Calculated properties

cubic CaRuO<sub>3</sub> by GGA-PBE (remark: doubtful; another spin order may be lower) -> net magnetic moment 1.83 μB/formula unit
La2NiTiO6 in Fm-3m by GGA-PBEsol (remark: another spin order may be lower) -> net magnetic moment 2.0 μB/formula unit
SrCrAtO<sub>6</sub> in P312 by r²SCAN -> net magnetic moment 0.00 μB/formula unit
Dy<sub>2</sub>GeI<sub>2</sub> in R-3m by optB86b-vdW (remark: 4f moments left out) -> net magnetic moment 0.00 μB/formula unit
Y<sub>2</sub>NiInGe<sub>5</sub> in Amm2 by r²SCAN -> net magnetic moment 0.00 μB/formula unit
Y<sub>2</sub>Pt<sub>2</sub>AgPb<sub>2</sub> in P-4m2 by r²SCAN -> net magnetic moment 0.00 μB/formula unit
V<sub>2</sub>AlO<sub>6</sub> in C2/m by optB88-vdW (remark: another spin order may be lower) -> net magnetic moment 0.99 μB/formula unit
MnZr<sub>6</sub>Cl<sub>15</sub> in Im-3m by r2SCAN+rVV10 -> net magnetic moment 2.00 μB/formula unit
TlF<sub>3</sub> in Fd-3m by r²SCAN -> net magnetic moment 0.00 μB/formula unit
Cu2HgSiSe3S in Cm by r²SCAN -> net magnetic moment 0.00 μB/formula unit
beta-MgCl<sub>2</sub> in P-3m1 by vdW-DF-cx -> net magnetic moment 0.00 μB/formula unit
NiTiO<sub>3</sub> in Pnma by AK13 (remark: another spin order may be lower) -> net magnetic moment 2.00 μB/formula unit
Rb<sub>3</sub>Y<sub>2</sub>TiTe<sub>6</sub> in C2/m by r2SCAN+rVV10 -> net magnetic moment 1.00 μB/formula unit
MnInV2O8 in C2/m by r²SCAN (remark: doubtful: the run may have ended in a false, metastable or unconverged electronic or spin state; another spin order may be lower) -> net magnetic moment 2.39 μB/formula unit
AsTe<sub>2</sub> in C2 by r2SCAN+rVV10 -> net magnetic moment 0.00 μB/formula unit
CsK<sub>2</sub>PdF<sub>6</sub> in P2<sub>1</sub>/c by r²SCAN -> net magnetic moment 1.0 μB/formula unit
LaZnSiSb in Imm2 by r2SCAN+rVV10 -> net magnetic moment 0.00 μB/formula unit
Zr<sub>2</sub>Ge in I4/mcm by GGA-PBEsol -> net magnetic moment 0.00 μB/formula unit
CoNiAg in I4mm by BEEF-vdW (remark: another spin order may be lower) -> net magnetic moment 2.34 μB/formula unit
Bi<sub>25</sub>O<sub>38</sub> in P1 by r²SCAN (remark: the magnetic order is undecided) -> net magnetic moment 1.00 μB/formula unit
MnFe<sub>2</sub>Pd<sub>2</sub>Ni<sub>7</sub> in Pmm2 by GGA-PBE (remark: another spin order may be lower) -> net magnetic moment 14.63 μB/formula unit
EuAlH<sub>5</sub> in P2<sub>1</sub> by r²SCAN -> net magnetic moment 7.0 μB/formula unit
RuFe<sub>2</sub>Al<sub>3</sub> in P4/mmm by HISS (remark: other calculations of this phase find no net moment) -> net magnetic moment 5.00 μB/formula unit
CsPO<sub>2</sub>S in P-1 by r2SCAN+rVV10 -> net magnetic moment 0.00 μB/formula unit
MgHBr in R-3m by r2SCAN+rVV10 -> net magnetic moment 0.00 μB/formula unit
Al<sub>2</sub>TeS<sub>5</sub> in P-1 by r2SCAN+rVV10 -> net magnetic moment 0.00 μB/formula unit
TlAsO2 in Pbcm by r²SCAN -> net magnetic moment 0.00 μB/formula unit
Ba<sub>2</sub>HfTcO<sub>6</sub> in Fm-3m by r²SCAN -> net magnetic moment 0.00 μB/formula unit
C40 NbSi<sub>2</sub> in P6<sub>2</sub>22 by r2SCAN-L -> net magnetic moment 0.00 μB/formula unit
GdInS<sub>2</sub> in R-3m by revPBE0 (remark: another spin order may be lower) -> net magnetic moment 7.0 μB/formula unit
CoPt5 in Cmmm by N12 -> net magnetic moment 3.40 μB/formula unit
GdYScSbO<sub>7</sub> in Imma by r²SCAN -> net magnetic moment 0.00 μB/formula unit